Simulation summary

crystal & space group & theory & remark & result \\
\hline
wurtzite CdS & P6$_3$mc, #186 & SevenNet-l3i5 (machine-learned potential) & - & conventional cell volume (4 atoms) 104.9 Å³; volume per atom 26.23 Å³ \\
Zr3Mo5 & Im-3m & TM & - & volume of the unit cell (16 atoms) 280.2 Å³ \\
Rh$_3$Ga$_4$ & R-3m, #166 & DFT-r2SCAN & - & cell volume V (hexagonal axes, Z = 3) 310.8 Å³ \\
TiTaMo$_4$ & F-43m, #216 & DFT-PBEsol & - & unit cell volume (Z = 4) 397.3 Å³; volume per atom 16.55 Å³ \\
GaN & P6$_3$/mmc, #194 & vdW-DF3-opt1 & - & unit-cell volume (Z = 2) 38.94 Å³ \\
CuGaSTe & P-3m1 & r²SCAN+D3(BJ) & - & volume of the conventional unit cell (Z = 2) 183.5 Å³ \\
BiSc$_3$O$_6$ & R3, #146 & SevenNet-0+D3(BJ) (machine-learned potential) & - & cell volume V (hexagonal axes) 378.8 Å³; number of atoms in the cell 30 \\
BaMg$_3$La$_2$ & P4/mmm, #123 & r²SCAN+SOC & - & cell volume 207.7 Å³; number of formula units Z 1 \\
Sc7GaN8 & P-6m2 & PET-OMAD-S (machine-learned potential) & - & unit cell volume 206.2 Å³; number of atoms in the cell 16 \\
Ca$_2$CdAsBi & Cmc2$_1$, #36 & r²SCAN+D3(BJ)-ATM & - & volume of the conventional unit cell 562.4 Å³; number of formula units Z 4 \\
CrCu$_2$ & I4/mmm, #139 & SG4 & not the ground state; doubtful & cell volume (6 atoms) 67.82 Å³ \\
Ni3ZrO5 & Pc & r²SCAN+U & - & unit cell volume (Z = 8) 745.9 Å³; volume per atom 10.36 Å³ \\
Mg$_2$PbZnSe$_4$ & Pm, #6 & DFT-r2SCAN & - & volume of the conventional unit cell (8 atoms) 218.0 Å³ \\
HfSeTe & P3m1 & sX-LDA & - & volume of the unit cell 234.1 Å³; number of formula units Z 3 \\
LiSc$_2$SbO$_6$ & Pmn2$_1$, #31 & DFT-PBEsol & - & volume of the conventional unit cell 232.4 Å³; number of formula units Z 2; volume per atom 11.62 Å³ \\
InAl$_2$PAs$_2$ & Imm2, #44 & DFT-PBE & - & volume of the unit cell (12 atoms) 292.2 Å³; volume per atom 24.35 Å³ \\
HfCl$_4$ & P2/c, #13 & PET-OMat-S+D3(BJ) (machine-learned potential) & - & unit cell volume 274.0 Å³; number of atoms in the cell 10 \\
CrTaO$_4$ & Cmmm, #65 & DFT-PBEsol & - & unit cell volume 128.4 Å³; number of atoms in the cell 12; volume per atom 10.70 Å³ \\
ZrNi$_2$Sn & Fm-3m, #225 & LAK & - & unit-cell volume (16 atoms) 257.3 Å³ \\
Zn$_5$S$_3$Se$_2$ & Imm2, #44 & DFT-PBE & - & cell volume (20 atoms) 382.0 Å³ \\
YLuO$_3$ & P3m1, #156 & DFT-PBE & - & volume of the conventional unit cell 66.12 Å³; number of atoms in the cell 5 \\
Sc$_2$CO & P-6m2, #187 & DFT-PBE & - & unit cell volume (4 atoms) 56.55 Å³ \\
V3Mo2 & Fmmm & PET-OMat-S (machine-learned potential) & - & unit-cell volume 285.6 Å³; number of atoms in the cell 20 \\
AgP$_2$ & P2$_1$/c, #14 & DFT-r2SCAN & - & cell volume (Z = 4) 227.4 Å³ \\
LaScGa$_2$ & Fm-3m, #225 & DFT-PBEsol & - & volume of the conventional unit cell 351.4 Å³; number of formula units Z 4 \\
Hf2ZrSiO8 & P-4m2 & SevenNet-l3i5 (machine-learned potential) & - & unit-cell volume 130.0 Å³; number of formula units Z 1; volume per atom 10.83 Å³ \\
roquesite (CuInS$_2$) & - & DFT-r2SCAN & - & cell volume V 339.9 Å³; number of atoms in the cell 16 \\
ZrNbZn6 & Amm2 & DFT-r2SCAN & - & conventional cell volume 748.8 Å³; number of formula units Z 6 \\
ScCo & Pm-3m & DFT-r2SCAN & - & unit cell volume 30.88 Å³; number of formula units Z 1 \\
β-tin Si & I4$_1$/amd, #141 & SCC-DFTB (tight binding) & - & cell volume V (4 atoms) 66.34 Å³ \\
HfRhPtZn & I-4m2, #119 & MACE-MPA-0 (machine-learned potential) & - & cell volume V (8 atoms) 126.3 Å³; volume per atom 15.78 Å³ \\
NiRh$_3$O$_8$ & P2, #3 & DFT-r2SCAN & - & volume of the conventional unit cell 119.4 Å³; number of atoms in the cell 12 \\